Computed values

Q: What does DFT (r2SCAN) give for SmMgTl (space group P-62m)?
A: The Drude plasma energy ħΩ_p is 1.27 eV, the rms band velocity at the Fermi level is 4.08 ×10⁵ m/s, the interconnect figure of merit ρλ is 134 ×10⁻¹⁶ Ω m², the lowest plasma frequency ω_p is 0.95 eV, the ω_p,max is 1.74 eV and the best-axis ρλ is 74.7 ×10⁻¹⁶ Ω m².

Task: estimate the r2SCAN+rVV10 result for PdTeSe4 (space group C2/m).
Answer: Drude plasma energy ħΩ_p 1.23 eV, rms band velocity at the Fermi level 3.86 ×10⁵ m/s, interconnect figure of merit ρλ 131 ×10⁻¹⁶ Ω m², lowest plasma frequency ω_p 0.95 eV, ω_p,max 1.59 eV and best-axis ρλ 86.8 ×10⁻¹⁶ Ω m²

Task: estimate the DFT (r2SCAN) result for Ba2Pt6ZnSi (space group R-3m).
Answer: Drude plasma energy ħΩ_p 2.78 eV, rms band velocity at the Fermi level 5.75 ×10⁵ m/s, interconnect figure of merit ρλ 39.1 ×10⁻¹⁶ Ω m², lowest plasma frequency ω_p 1.15 eV, ω_p,max 3.30 eV and best-axis ρλ 28.4 ×10⁻¹⁶ Ω m²

Q: What does DFT (r2SCAN) give for Fe5Ni (space group P4/mmm)?
A: The Drude plasma energy ħΩ_p is 6.61 eV, the rms band velocity at the Fermi level is 5.45 ×10⁵ m/s, the interconnect figure of merit ρλ is 7.88 ×10⁻¹⁶ Ω m², the lowest plasma frequency ω_p is 6.28 eV, the ω_p,max is 6.77 eV and the best-axis ρλ is 6.79 ×10⁻¹⁶ Ω m².

Q: What does DFT (r2SCAN) give for Ti2Cu2AuZn2 (space group R-3m)?
A: The Drude plasma energy ħΩ_p is 2.54 eV, the rms band velocity at the Fermi level is 3.32 ×10⁵ m/s, the interconnect figure of merit ρλ is 27.4 ×10⁻¹⁶ Ω m², the lowest plasma frequency ω_p is 2.33 eV, the ω_p,max is 2.64 eV and the best-axis ρλ is 25.4 ×10⁻¹⁶ Ω m².

Q: What does DFT (r2SCAN) give for Fe2MnSi (space group P4/mmm)?
A: The Drude plasma energy ħΩ_p is 2.90 eV, the rms band velocity at the Fermi level is 3.64 ×10⁵ m/s, the interconnect figure of merit ρλ is 22.3 ×10⁻¹⁶ Ω m², the lowest plasma frequency ω_p is 2.80 eV, the ω_p,max is 2.96 eV and the best-axis ρλ is 21.8 ×10⁻¹⁶ Ω m².

Task: estimate the DFT (r2SCAN) result for CePt2In (space group P63/mmc).
Answer: Drude plasma energy ħΩ_p 3.78 eV, rms band velocity at the Fermi level 3.01 ×10⁵ m/s, interconnect figure of merit ρλ 14.5 ×10⁻¹⁶ Ω m², lowest plasma frequency ω_p 3.22 eV, ω_p,max 4.03 eV and best-axis ρλ 13.2 ×10⁻¹⁶ Ω m²

Task: estimate the DFT (r2SCAN) result for ScSb2 (space group Pnma).
Answer: Drude plasma energy ħΩ_p 3.44 eV, rms band velocity at the Fermi level 4.85 ×10⁵ m/s, interconnect figure of merit ρλ 21.2 ×10⁻¹⁶ Ω m², lowest plasma frequency ω_p 2.31 eV, ω_p,max 4.07 eV and best-axis ρλ 15.4 ×10⁻¹⁶ Ω m²

Task: estimate the r2SCAN+rVV10 result for BaSrPt (space group P3m1).
Answer: Drude plasma energy ħΩ_p 2.40 eV, rms band velocity at the Fermi level 4.93 ×10⁵ m/s, interconnect figure of merit ρλ 43.5 ×10⁻¹⁶ Ω m², lowest plasma frequency ω_p 2.37 eV, ω_p,max 2.46 eV and best-axis ρλ 41.8 ×10⁻¹⁶ Ω m²

Task: estimate the DFT (r2SCAN) result for Hf6Pd7Ga16 (space group Fm-3m).
Answer: Drude plasma energy ħΩ_p 2.51 eV, rms band velocity at the Fermi level 5.29 ×10⁵ m/s and interconnect figure of merit ρλ 43.8 ×10⁻¹⁶ Ω m²

Task: estimate the DFT (r2SCAN) result for Ca3IrC4 (space group C2/m).
Answer: Drude plasma energy ħΩ_p 2.61 eV, rms band velocity at the Fermi level 4.18 ×10⁵ m/s, interconnect figure of merit ρλ 31.0 ×10⁻¹⁶ Ω m², lowest plasma frequency ω_p 1.30 eV, ω_p,max 3.26 eV and best-axis ρλ 20.2 ×10⁻¹⁶ Ω m²

Q: What does DFT (r2SCAN) give for CuCoPdS4 (space group Imma)?
A: The Drude plasma energy ħΩ_p is 0.27 eV, the rms band velocity at the Fermi level is 1.48 ×10⁵ m/s, the lowest plasma frequency ω_p is 0.25 eV, the ω_p,max is 0.30 eV and the best-axis ρλ is 969 ×10⁻¹⁶ Ω m².